## Cu₂Fe₃O₂₄P₆Ti (space group P1)
r2SCAN+U results
volume dependence of the magnetic moment, ∂ln m/∂ln V: -0.08
bulk modulus: 125 GPa

## ordered W₀.₅Mo₀.₅AlN₂(112̄0) slab (space group P3m1), 7.5-Å-thick slab
PBEsol results
surface energy: 1.80 J/m^2

## C₁₁H₁₂F₂O₄ (space group C2)
r2SCAN+rVV10 results
electron effective mass m_e* along the b direction: 2.1 m₀
electron mass parallel to the a-axis: 3.7 m₀

## ordered SnS₀.₂Se₀.₄Te₀.₄ (space group R3m), with the lattice vectors of Ge₅SSe₂Te₂
PBEsol results
calculated band gap: 0.00 eV